Computed values

Q: What does r2SCAN give for SrCaAu (Pnma)?
A: The partial DOS of Sr 4d states at E$_F$ per eV and Sr atom is 0.71, the partial DOS of Ca 3d states at E$_F$ per eV and Ca atom is 0.63 and the partial DOS of Au 5d states at E$_F$ per eV and Au atom is 0.038.